First-principles data

At the rev-vdW-DF2 level, orthorhombic ordered AuI0.75Cl0.25 (space group Imm2) shows a cell volume of 519.2 Å³, a number of atoms in the cell of 16 and a volume per atom of 32.45 Å³.